Calculated properties

We ran r²SCAN on PtAlSi (space group F-43m, #216) and found that its interband ε2 (3 eV) is 5.9 and its interband ε2 (5 eV) is 13.
When La6SbBi5(010) (space group C2/m, #12) (13.9 Å film) is calculated with HSE, the work function is 3.53 eV.
When YMgRh4In2 (space group P4/mmm) is calculated with r²SCAN, the rms displacement at 298 K (Y, c) is 0.065 Å, the rms displacement at 298 K (Y, perpendicular to c) is 0.067 Å, the rms displacement at 298 K (Mg, c) is 0.086 Å, the rms displacement at 298 K (Mg, perpendicular to c) is 0.082 Å, the rms displacement at 298 K (Rh, c) is 0.072 Å and the rms displacement at 298 K (Rh, perpendicular to c) is 0.073 Å.
When the Mössbauer hyperfine parameters of 121Sb in C12H15O2S4Sb (space group P-1, #2) is calculated with r2SCAN+rVV10, the isomer shift against InSb (Sb) is -3.89 mm/s, the quadrupole coupling (Sb) is 20.10 mm/s, the field gradient Vzz (Sb) is -45.8 ×10²¹ V/m² and the field gradient's asymmetry (Sb) is 0.29.
When hexagonal ScB2(10-11)/orthorhombic Rb2ZnCl4(010) is calculated with r2SCAN+rVV10 (remark: this method failed a lab check: work of separation), the work of separation is 0.678 J/m².
When CdGa4P4S (space group R3m) is calculated with r²SCAN, the strongest infrared line is 337 cm-1, the strongest infrared line's intensity is 1016 km/mol, the total infrared intensity is 3275 km/mol and the highest polar longitudinal frequency is 390 cm-1.
We ran r²SCAN on Ti2Ni2Ga (space group P42/mnm) and found that its volume is 13.6 Å³/atom.
When Cu3AlGa2Te6 (space group Cm, #8) (Cm order with 40% unlike pairs) is calculated with PET-MAD-S 1.6 (machine-learned potential), the formation energy is -0.32 eV/atom.
When BiGaO3 (space group Cm, #8) (at 3 GPa) is calculated with r²SCAN, the volume is 12.6 Å³/atom.
When WNiPd(001) (space group Pmmn, #59) (no spin) is calculated with r²SCAN, the work function is 4.79 eV.
We ran HSE06 + spin-orbit coupling on Cu2ZnGeTe2S2 (space group C2) and found that its undoped Seebeck coefficient (best conducting, 600 K) is -378 μV/K, its undoped Seebeck coefficient (best conducting, 900 K) is -280 μV/K, its undoped Seebeck coefficient (second, 600 K) is -434 μV/K, its undoped Seebeck coefficient (second, 900 K) is -240 μV/K, its undoped Seebeck coefficient (third, 600 K) is -310 μV/K and its undoped Seebeck coefficient (third, 900 K) is -180 μV/K.
When C7H8N4 (space group P21212, #18) is calculated with r2SCAN+rVV10, the hole mass (along a) is 4.5 m_e, the hole mass (along c) is 6.3 m_e and the hole mass (along b) is 48 m_e.